Computed values

According to HSE06+D3, rhombohedral Ga2SeS (No. 160) has a volume of the unit cell (hexagonal axes) of 267.4 Å³ and a number of formula units Z of 3.

At the PBEsol level, HfZrCoAs (P21/m) shows a unit-cell volume (8 atoms) of 135.0 Å³.

According to r²SCAN+U, MnInF5 (C2/c) has a unit cell volume of 414.1 Å³, a number of formula units Z of 4 and a volume per atom of 14.79 Å³.

At the r²SCAN+D3(BJ) level, monoclinic Zr3TiSe2Te6 (No. 10) shows a unit cell volume (12 atoms) of 346.1 Å³ and a volume per atom of 28.84 Å³.

According to PBEsol, cubic Ba2ScZrO6 (No. 225) has a unit cell volume (40 atoms) of 579.3 Å³.

At the PBEsol level, monoclinic Zr4RhPdP2 (No. 6) shows a unit-cell volume (8 atoms) of 140.4 Å³.

At the EAM (force field) level, rhombohedral NiCu4 (No. 166) shows a volume of the unit cell (hexagonal axes) of 175.2 Å³, a number of atoms in the cell of 15 and a volume per atom of 11.68 Å³.

According to PBEsol, trigonal CaCd2Sb2 (No. 164) has a unit-cell volume of 138.6 Å³ and a number of formula units Z of 1.

According to PBE+U, rhombohedral Li2NiTi3O8 (No. 146) has a cell volume V (hexagonal axes, 42 atoms) of 454.0 Å³.

At the HSE06 level, cubic CaZrO3 shows a unit-cell volume (5 atoms) of 69.04 Å³.

At the GFN1-xTB (tight binding) level, tetragonal W14TaMo (No. 121) shows a unit cell volume of 558.5 Å³, a number of formula units Z of 2 and a volume per atom of 17.45 Å³.

According to MACE-MPA-0 (machine-learned potential), CaBiSbB2O7 (R3) has a cell volume V (hexagonal axes, Z = 3) of 468.0 Å³ and a volume per atom of 13.00 Å³.

At the GAM level, trigonal InGa3AsSb3 (No. 156) shows a unit cell volume of 253.2 Å³ and a number of atoms in the cell of 8.

At the MACE-MPA-0 (machine-learned potential) level, cubic Ta4Fe4Bi3Sb (No. 215) shows a unit-cell volume of 212.1 Å³ and a number of atoms in the cell of 12.

At the HSE06 level, BaRuIn3 (Pm-3m) shows a unit cell volume (5 atoms) of 138.4 Å³.

At the r²SCAN+U level, monoclinic Li2V3O5 (No. 12) shows a unit-cell volume of 180.4 Å³ and a number of formula units Z of 2.

According to GFN1-xTB (tight binding), orthorhombic Al7N2P3As2 (No. 44) has a unit cell volume (28 atoms) of 517.2 Å³ and a volume per atom of 18.47 Å³.

According to PET-OMAD-S (machine-learned potential), trigonal ordered Sn0.5Ge0.125Si0.375 (No. 156) has a unit cell volume (8 atoms) of 216.1 Å³.

At the r²SCAN+D4 level, delta-Sb2Te shows a unit cell volume (9 atoms) of 280.5 Å³.

According to r2SCAN, inverse perovskite Sr3PbO has a unit cell volume of 138.0 Å³ and a number of atoms in the cell of 5.

At the r²SCAN+rVV10 level, rhombohedral Ti2PS2 (No. 166) shows a volume of the conventional unit cell (hexagonal axes, Z = 3) of 266.1 Å³.

According to r²SCAN+rVV10, orthorhombic Mg2OS (No. 59) has a cell volume of 109.4 Å³, a number of formula units Z of 2 and a volume per atom of 13.68 Å³.

According to r2SCAN, IrPtGe2 (P21/m) has a conventional cell volume (Z = 2) of 127.7 Å³ and a volume per atom of 15.97 Å³.

According to r²SCAN+D3(BJ)-ATM, orthorhombic HfRuSi (No. 62) has a unit cell volume of 187.6 Å³ and a number of atoms in the cell of 12.